Calculated properties

crystal & functional & spin moment of chromium [μB] \\
\hline
orthorhombic Cr$_{7}$C$_{3}$ & PBE & 0.00 \\